Computed values

MgCr₂Ge₄O₁₂ (No. 5) was studied in HSE, where its sizes of the largest moments within atomic spheres (Cr) equals 2.44 μB.

Sc4MnZn3 (P4/mmm) was studied in r²SCAN, where its elastic constant (C11) equals 114 GPa, its elastic constant (C12) equals 54.0 GPa, its elastic constant (C13) equals 61.9 GPa, its elastic constant (C33) equals 109 GPa, its elastic constant (C44) equals 66.8 GPa and its elastic constant (C66) equals 65.4 GPa.